Computed values

crystal  space group  system  method  PBEsol decomposition energy ΔE_decomp (compound minus competing-phase mixture) [meV/atom]
Mo3Re2C  P4132  compare: mixture  PBEsol against the same mixture relaxed again  75